* Sr$_2$GaP$_2$O$_8$F$_2$ (space group P2$_1$/c, monoclinic): PBEsol cell volume V (60 atoms) 764.4 Å³, volume per atom 12.74 Å³
* GeSi$_7$ (space group P6$_3$mc, hexagonal): r²SCAN cell volume V 327.0 Å³, number of formula units Z 2
* IrNi (space group Pm-3m): PBEsol cell volume V (2 atoms) 24.42 Å³
* HfZr$_4$Ge$_4$ (space group P4$_1$2$_1$2, tetragonal): r²SCAN cell volume V 689.4 Å³, number of formula units Z 4